Computed values

When BaPdZn<sub>2</sub> (R3m) is calculated with r2SCAN meta-GGA, the real dielectric function ε<sub>1</sub>(633 nm) is -8.8 and the imaginary relative permittivity (2nk) at 633 nm is 9.9.
We ran r2SCAN meta-GGA on SrIrZn<sub>3</sub> (P4/nmm) and found that its real dielectric function ε<sub>1</sub>(633 nm) is 2.5 and its imaginary relative permittivity (2nk) at 633 nm is 20.